First-principles data

According to DFT-r2SCAN, GaZn3Sc2 in Pmm2 has a stiffness matrix element C11 of 121 GPa, a stiffness matrix element C12 of 52.1 GPa, a stiffness matrix element C13 of 50.8 GPa, a stiffness matrix element C22 of 199 GPa, a stiffness matrix element C23 of 45.2 GPa and a stiffness matrix element C33 of 200 GPa. At the DFT-r2SCAN level, orthorhombic tungsten phosphide shows a stiffness matrix element C11 of 348 GPa, a stiffness matrix element C12 of 120 GPa, a stiffness matrix element C13 of 206 GPa, a stiffness matrix element C22 of 331 GPa, a stiffness matrix element C23 of 158 GPa and a stiffness matrix element C33 of 480 GPa. At the r²SCAN+U level, Na3VF6 in P21/c shows a stiffness matrix element C46 of -1.3 GPa. At the DFT-r2SCAN level, ordered Ge0.0625Si0.9375 in P1 shows a stiffness matrix element C24 of -3.3 GPa, a stiffness matrix element C25 of 5.2 GPa, a stiffness matrix element C26 of 6.6 GPa, a stiffness matrix element C34 of 8.3 GPa, a stiffness matrix element C35 of 3.2 GPa and a stiffness matrix element C36 of 4.1 GPa.